Calculated properties

orthorhombic Ga$_{2}$Co$_{3}$Y (Cmmm) / r²SCAN / convex hull distance ΔE$_{hull}$: 94 meV per atom / atomization energy per atom: 4.29 eV per atom / D(E$_{F}$): 0.33 per eV per atom / band value of the electronic specific heat coefficient: 4.62 mJ/(mol K²) / volumetric mass density: 7.49 g/cm³
LaRhGa4 (Cmcm) / r²SCAN / convex hull distance ΔE$_{hull}$: 44 meV per atom / atomization energy per atom: 4.15 eV per atom / D(E$_{F}$): 0.30 per eV per atom / band value of the electronic specific heat coefficient: 4.20 mJ/(mol K²) / volumetric mass density: 7.56 g/cm³
orthorhombic Ag$_{2}$Mg$_{5}$ (Ibam) / r²SCAN / convex hull distance ΔE$_{hull}$: 30 meV per atom / atomization energy per atom: 2.16 eV per atom / D(E$_{F}$): 0.35 per eV per atom / band value of the electronic specific heat coefficient: 5.81 mJ/(mol K²) / volumetric mass density: 3.95 g/cm³
monoclinic Mn$_{4}$AgLa$_{3}$O$_{12}$ (P2) / r2SCAN+U / convex hull distance ΔE$_{hull}$: 33 meV per atom / D(E$_{F}$): 0.12 per eV per atom / band value of the electronic specific heat coefficient: 5.6 mJ/(mol K²) / volumetric mass density: 6.78 g/cm³
Na4UHf3S8 (R-3m) / r²SCAN / convex hull distance ΔE$_{hull}$: 45 meV per atom / atomization energy per atom: 4.96 eV per atom / D(E$_{F}$): 0.24 per eV per atom / band value of the electronic specific heat coefficient: 9.1 mJ/(mol K²) / volumetric mass density: 5.74 g/cm³ / ΔH$_{f}$ (incl. SOC): -1.672 eV per atom
orthorhombic AlGa$_{2}$Sc$_{2}$ (Fdd2) / r²SCAN / convex hull distance ΔE$_{hull}$: 57 meV per atom / atomization energy per atom: 4.07 eV per atom / D(E$_{F}$): 0.67 per eV per atom / band value of the electronic specific heat coefficient: 7.95 mJ/(mol K²) / volumetric mass density: 4.58 g/cm³
NbWFe4 (P-3m1) / r²SCAN / convex hull distance ΔE$_{hull}$: 84 meV per atom / atomization energy per atom: 5.45 eV per atom / D(E$_{F}$): 0.80 per eV per atom / band value of the electronic specific heat coefficient: 11.34 mJ/(mol K²) / volumetric mass density: 10.4 g/cm³ / ΔH$_{f}$ (incl. SOC): 0.060 eV per atom
Y2Rh4Pt2B (I4/mmm) / r²SCAN / convex hull distance ΔE$_{hull}$: 0.0 meV per atom / atomization energy per atom: 6.18 eV per atom / D(E$_{F}$): 0.84 per eV per atom / band value of the electronic specific heat coefficient: 17.91 mJ/(mol K²) / volumetric mass density: 11.83 g/cm³ / ΔH$_{f}$ (incl. SOC): -0.883 eV per atom
tetragonal SnLa$_{2}$SrO (P4/mmm) / r2SCAN+rVV10 / convex hull distance ΔE$_{hull}$: 65 meV per atom / atomization energy per atom: 5.01 eV per atom / D(E$_{F}$): 0.67 per eV per atom / band value of the electronic specific heat coefficient: 7.95 mJ/(mol K²) / volumetric mass density: 6.42 g/cm³ / ΔH$_{f}$ (incl. SOC): -1.665 eV per atom
thiospinel Zr$_{2}$CuS$_{4}$ / r²SCAN / convex hull distance ΔE$_{hull}$: 0.0 meV per atom / atomization energy per atom: 5.42 eV per atom / D(E$_{F}$): 0.40 per eV per atom / band value of the electronic specific heat coefficient: 6.51 mJ/(mol K²) / volumetric mass density: 4.41 g/cm³
rhombohedral AuCoTe$_{2}$ (R$\bar{3}$m) / r²SCAN / convex hull distance ΔE$_{hull}$: 69 meV per atom / atomization energy per atom: 3.24 eV per atom / D(E$_{F}$): 0.27 per eV per atom / band value of the electronic specific heat coefficient: 2.52 mJ/(mol K²) / volumetric mass density: 8.66 g/cm³ / ΔH$_{f}$ (incl. SOC): -0.045 eV per atom
tetragonal Al$_{2}$CuIr$_{2}$FeZr$_{2}$ (P$\bar{4}$m2) / r²SCAN / convex hull distance ΔE$_{hull}$: 77 meV per atom / atomization energy per atom: 5.86 eV per atom / D(E$_{F}$): 0.53 per eV per atom / band value of the electronic specific heat coefficient: 10.00 mJ/(mol K²) / volumetric mass density: 9.98 g/cm³ / ΔH$_{f}$ (incl. SOC): -0.685 eV per atom